Computed values

When Y2Te4O11 (space group C2/c) is calculated with r2SCAN, the C46 is -13.6 GPa.
When Sc3CuSn3 (space group C2/m) is calculated with r2SCAN, the C46 is -2.4 GPa.